Computed values

orthorhombic Au2(SeO3)2(SeO4) [Cmc2_1, #36]; r2SCAN+rVV10; molar heat capacity at constant volume at 50 K: 68 J/(mol K); molar heat capacity at constant volume at 100 K: 135 J/(mol K); molar heat capacity at constant volume at 200 K: 222 J/(mol K); molar heat capacity at constant volume at 298 K: 276 J/(mol K); molar heat capacity at constant volume at 600 K: 340 J/(mol K); molar heat capacity at constant volume at 1000 K: 362 J/(mol K)
orthorhombic BeB2C2 [Pmmn, #59]; r2SCAN; molar heat capacity at constant volume at 50 K: 1.0 J/(mol K); molar heat capacity at constant volume at 100 K: 7.5 J/(mol K); molar heat capacity at constant volume at 200 K: 32.0 J/(mol K); molar heat capacity at constant volume at 298 K: 55.0 J/(mol K); molar heat capacity at constant volume at 600 K: 95.5 J/(mol K); molar heat capacity at constant volume at 1000 K: 112.5 J/(mol K)
Th3P4-type Th3Sb4; r2SCAN+rVV10; molar heat capacity at constant volume at 50 K: 87.5 J/(mol K); molar heat capacity at constant volume at 100 K: 142.8 J/(mol K); molar heat capacity at constant volume at 200 K: 165.9 J/(mol K); molar heat capacity at constant volume at 298 K: 170.8 J/(mol K); molar heat capacity at constant volume at 600 K: 173.6 J/(mol K); molar heat capacity at constant volume at 1000 K: 174.3 J/(mol K)
α-BaZrF6; r2SCAN; molar heat capacity at constant volume at 50 K: 39.2 J/(mol K); molar heat capacity at constant volume at 100 K: 87.2 J/(mol K); molar heat capacity at constant volume at 200 K: 145.6 J/(mol K); molar heat capacity at constant volume at 298 K: 170.4 J/(mol K); molar heat capacity at constant volume at 600 K: 191.2 J/(mol K); molar heat capacity at constant volume at 1000 K: 196.8 J/(mol K)